CoAlO2(OH)2 in Pmn21
functional: r2SCAN+rVV10
calculated band gap: 1.23 eV

TiSiC2 in Cm, #8, N_{C} center (site 3 of 10), sublattice concentration 1/20
functional: r2SCAN+D3(BJ)
remark: doubtful: it includes the strain energy of another functional's geometry
energy of substitution: -2.56 eV

NaIn3O2F6 in P-3m1, #164
functional: r²SCAN
total magnetic moment per atom: 0.00 μB per atom

CdBeTe2 in I-42d, #122
functional: r²SCAN
bulk modulus B0: 49 GPa